DFT results

## Hf2Se3 (Cc)
G0W0 from r²SCAN results
τe at 2 eV (G₀W₀): 4.1 fs
electron IMFP at 2 eV (G0W0): 0.8 nm
electron IMFP at 5 eV (G0W0): 0.4 nm
hot-hole lifetime at 2 eV (G0W0): 15.2 fs
hole λ_inel (2 eV, G₀W₀): 5.7 nm